{"formula": "CuAu-I ordered InGaAs2", "sg": "P-4m2", "case": "Si on Ga's site next to a vacancy of In, an ordered alloy", "xc": "hybrid DFT (HSE06)", "remark": "Si_Ga–v_In(-2) can rearrange into a lower defect; Si_Ga–v_In can rearrange into a lower defect; shallow levels aren't counted", "lowest stable charge state [e]": -2}
{"formula": "GaN", "case": "Be_Ga–Li_Ga center", "xc": "hybrid DFT (HSE06)", "remark": "shallow levels aren't counted", "lowest stable charge state [e]": -3}
{"formula": "Si2N2O", "sg": "Cmc21", "case": "V_N–V_Si center", "xc": "hybrid DFT (HSE06)", "remark": "v_N–v_Si(-3) can rearrange into a lower defect; v_N–v_Si(-3) may not be converged; v_N–v_Si can rearrange into a lower defect; shallow levels aren't counted", "lowest stable charge state [e]": -3}
{"formula": "beta-Ga2O3", "case": "N_O–V_Ga center", "xc": "hybrid DFT (HSE06)", "remark": "N_O–v_Ga(-4) may not be converged; N_O–v_Ga can rearrange into a lower defect; shallow levels aren't counted", "lowest stable charge state [e]": -4}
{"formula": "monoclinic HfO2", "sg": "P21/c", "case": "Zr on Hf's site next to interstitial F", "xc": "hybrid DFT (HSE06)", "remark": "Zr_Hf–F_i can rearrange into a lower defect; shallow levels aren't counted", "lowest stable charge state [e]": -1}
{"formula": "CaF2", "sg": "Fm-3m", "case": "La_Ca", "xc": "hybrid DFT (HSE06)", "remark": "the host may rearrange around La_Ca(-2); some electrons of La_Ca(-2) may be the host's own; a lower state of La_Ca(-2) may be missing; shallow levels aren't counted", "lowest stable charge state [e]": -2}
{"formula": "4H-SiC", "sg": "P63mc", "case": "S_C–C_i center", "xc": "hybrid DFT (HSE06)", "remark": "S_C–C_i(-1) has rearranged away from the named sites; shallow levels aren't counted", "lowest stable charge state [e]": -1}
{"formula": "Si", "case": "As_Si–Ni_i center", "xc": "hybrid DFT (HSE06)", "remark": "As_Si–Ni_i(0) is lower with its parts further apart; shallow levels aren't counted", "lowest stable charge state [e]": 0}
{"formula": "cuprite Cu2O", "case": "Cl_O", "xc": "hybrid DFT (HSE06)", "remark": "the host may rearrange around Cl_O(-1); shallow levels aren't counted", "lowest stable charge state [e]": -1}
{"formula": "quartz (SiO2)", "sg": "P3221", "case": "F_O–Mg_Si center", "xc": "hybrid DFT (HSE06)", "remark": "shallow levels aren't counted", "lowest stable charge state [e]": -1}
{"formula": "InGaZnO4", "sg": "P2/m", "case": "N on O's site next to Zn on Ga's site, an ordered alloy", "xc": "hybrid DFT (HSE06)", "remark": "shallow levels aren't counted", "lowest stable charge state [e]": -2}